Simulation summary

compound  symmetry  system  theory  remark  result
Te(10-10) (P3121)/AgAlO2(10-10) (P63/mmc)  -  -  r2SCAN+rVV10 with HSE06 band edges  -  ΔE_v (film relative to the substrate) 1.60 eV; ΔE_c (film relative to the substrate) -0.87 eV
SrAuO2 (strontium gold oxide)  P4/mmm, no. 123  -  SevenNet-l3i5 (machine-learned potential)  -  C44 21.65 GPa; ν_VRH 0.317; polycrystalline longitudinal elastic wave velocity v_l 4.382 km/s; transverse sound velocity v_t of the polycrystalline aggregate 2.270 km/s; θ_D from elastic constants 301.2 K
spinel MgSc2Se4  -  Li_Mg defect  HSE06  further charges may be stable  trap level E_t − E_v (-/+) 0.10 eV; trap depth E_c − E_t (-/+) 1.93 eV
CH6MnN10  P21/c, no. 14  -  r2SCAN+rVV10  -  shortest N–H distance 1.03 Å; shortest C–H distance 1.09 Å; distance between nearest nitrogen atoms 1.17 Å; shortest Mn–N distance 2.15 Å
intermetallic VNi9Al2  P4/mmm, no. 123  -  r2SCAN  -  vanadium site moment -0.14 Bohr magnetons
CuScTi11O24  P-1  (001) surface, on: cation  r2SCAN+U  -  E_ads (CO, metal/metalloid ion site) -1.35 eV; E_ads (H2O, metal/metalloid ion site) -0.94 eV; relative energy of adsorption ΔE_ad(CO) − ΔE_ad(H2O) at a surface metal or metalloid ion -0.41 eV
Ti2GaN (titanium gallium nitride)  R-3m, no. 166  +0.75% shear strain between [1-100] and [0001]  r2SCAN  -  frequency of the lowest Γ-point optical mode (negative values denote imaginary frequencies) 131.4 cm-1
intermetallic La6ZnBi2  P-62m, no. 189  -  r2SCAN+rVV10  -  La 5d partial density of states at the Fermi level per eV per La atom 0.61; La 4f partial density of states at the Fermi level per eV per La atom 0.067; Zn 3d partial density of states at the Fermi level per eV per Zn atom 0.012; Bi 6s partial density of states at the Fermi level per eV per Bi atom 0.006; Bi 6p partial density of states at the Fermi level per eV per Bi atom 0.16
SrLaInO4 (strontium lanthanum indium oxide)  Pca21, no. 29  Sn_In defect  r2SCAN with HSE06 band edges  further charges may be stable  trap level E_t − E_v (-/+) 3.79 eV; trap depth E_c − E_t (-/+) 0.51 eV
alpha-KrF2  I4/mmm, no. 139  at 4 GPa  HISS  -  calculated E_g^dir 6.313 eV
CsBaAcBr6  P-31c  -  r2SCAN+rVV10  -  normalized first moment of the occupied Ac 5f projected density of states about the VBM -0.48 eV; 4p orbital population per Br atom (occupied states) 5.6; normalized first moment of the occupied Br 4p projected density of states about the VBM -0.70 eV
Zr2GaC (zirconium gallium carbide)  R-3m, no. 166  (10-11) face, Zr-terminated, with C beneath  r2SCAN  -  work function Φ 2.97 eV
Sc3PdGa3Si2 (scandium palladium gallium silicide)  P-62m, no. 189  -  r2SCAN  -  g(E_F) 0.41 per eV per atom
LaNiRh2B (lanthanum nickel rhodium boride)  P4/mmm, no. 123  -  r2SCAN  metallic, and in good metals electrons carry most of the heat  electron thermal conductivity k_e at room temperature (WF law) 43 W m⁻¹ K⁻¹; Pugh's ratio B/G 3.03; v_l 5.09 km/s; shear wave velocity 2.43 km/s; average elastic wave velocity v_m 2.74 km/s; Debye temperature θ_D 332 K; amorphous limit of the lattice thermal conductivity 0.92 W m⁻¹ K⁻¹
C4H8Li2O8  P-1, no. 2  -  r2SCAN+rVV10 with HSE06 band edges  only lower bounds  E_C − E_F at the n-type dopability limit 2.16 eV
intermetallic Fe3Ni2  C2/m, no. 12  -  PET-OMat-S (machine-learned potential)  -  enthalpy of formation 0.01 eV atom⁻¹
intermetallic Ca2Rh2In3  C2/m, no. 12  -  r2SCAN  -  principal EFG component V_zz at the Ca site -3.18 ×10²¹ V/m²; EFG asymmetry (Ca) 0.15; Ca NQCC (absolute value) 3.14 MHz; maximum calcium nuclear quadrupole resonance (NQR) frequency 0.671 MHz; principal EFG component V_zz at the Rh site -8.26 ×10²¹ V/m²; EFG asymmetry (Rh) 0.57
intermetallic RhAu5  Amm2, no. 38  -  r2SCAN  -  ħω_p 5.05 eV; Fermi velocity v_F (rms) 6.08 ×10⁵ m/s; resistivity–mean free path product (ρλ) 12.7 ×10⁻¹⁶ Ω m²; lowest Drude plasma frequency 4.16 eV; largest principal plasma frequency 5.94 eV; resistivity–mean free path product along the best axis 9.21 ×10⁻¹⁶ Ω m²
Ba2SiS4(001)  Pnma, no. 62  -  r2SCAN  -  γ_surf 0.27 J m-2
Y3AlC3 (yttrium aluminum carbide)  Pmma, no. 51  -  r2SCAN+rVV10  -  volume-specific absorption cross-section σ_abs/V of a small sphere in H₂O (400–700 nm) 20 μm²/μm³; volume-specific absorption cross-section σ_abs/V of a small sphere in H₂O (700–1350 nm) 9.1 μm²/μm³
CuRuCo4Ni4  P2/m  -  r2SCAN  -  density of states within about 0.4 eV of the Fermi energy 0.992 states/eV per atom; spin polarization near E_F -58.58 %; frequency of the highest optical mode at Γ in the computed cell 314.8 cm-1; largest on-site spin moment 1.944 Bohr magnetons; excess enthalpy over a mechanical mixture of R-3m RuCo2Ni2 and R-3m CuCo2Ni2 14.12 meV atom⁻¹
La3Mn2N3P2  I4/mmm  -  MS-PBEl  -  magnetic moment per atom 0.37 μ_B/atom
Na2Li2TcO4 (sodium lithium technetium oxide)  C2/m, no. 12  -  r2SCAN  -  convex hull distance ΔE_hull 21 meV atom⁻¹; cohesive energy (E_coh) 4.40 eV atom⁻¹; mass per unit volume 3.65 g/cm^3
TbZn(111) (Pm-3m)/Cu(111) (Fm-3m) interface  -  -  r2SCAN+rVV10  -  work of separation W_sep 2.90 J m-2; minimum interfacial distance 2.45 Å; ΔΦ (film relative to the substrate) -1.12 eV